DFT-PBEsol run on CsCl-type PdIn finished: unit cell volume = 34.24 Å³, number of formula units Z = 1
DFT-PBEsol run on HfCoNiSi2 in I-4m2 finished: unit cell volume = 130.8 Å³, number of formula units Z = 2, volume per atom = 13.08 Å³